First-principles data

At the r2SCAN+U level, CsRbPuBr6 (Cc) shows a mean Bader basin volume (Cs) of 39.6 Å³, a mean Bader basin volume (Rb) of 32.2 Å³, a mean Bader basin volume (Pu) of 19.0 Å³ and a mean Bader basin volume (Br) of 41.3 Å³.
At the DFT-r2SCAN level, YPtZn3 (P21/m) shows a mean Bader basin volume (Y) of 14.9 Å³, a mean Bader basin volume (Pt) of 24.1 Å³ and a mean Bader basin volume (Zn) of 16.1 Å³.
At the DFT-r2SCAN level, CeB2C2 (P4/mbm) shows a mean Bader basin volume (Ce) of 18.6 Å³, a mean Bader basin volume (B) of 3.7 Å³ and a mean Bader basin volume (C) of 14.7 Å³.
According to DFT-r2SCAN, La2Pd2Si3 (Cmcm) has a mean Bader basin volume (La) of 21.1 Å³, a mean Bader basin volume (Pd) of 19.6 Å³ and a mean Bader basin volume (Si) of 19.9 Å³.